Calculations on KAgPo [P4/nmm] with r²SCAN+rVV10 shifted to the HSE06 gap yield a real part of the refractive index at 589 nm with the electric field perpendicular to c of 3.02 and a real part of the refractive index for E ∥ c at 589 nm of 2.99.
With r²SCAN+U shifted to the HSE06 gap, we obtain for Na4CoO3 [Cc] a n<sub>b</sub>(589 nm) of 1.78, a real part of the refractive index for E ∥ c at 589 nm of 1.79 and an index of refraction for 589 nm light polarized perpendicular to the bc-plane of 1.82.
With r²SCAN+rVV10 shifted to the HSE06 gap, we obtain for monoclinic AgPSe<sub>4</sub> [C2/c, #15] an index of refraction at 589 nm for light polarized 47° from the c-axis of 2.91, a n<sub>b</sub>(589 nm) of 3.15 and a n (λ = 589 nm, E at 19° to a) of 3.38.
Calculations on MgMn2(PO4)2F2 [P1] with r²SCAN+U shifted to the HSE06 gap yield a RI at 589 nm (vibration direction 48° from b) of 1.70, an index of refraction at 589 nm approximately perpendicular to the bc-plane of 1.82 and an index of refraction at 589 nm for light polarized 35° from the c-axis of 1.88.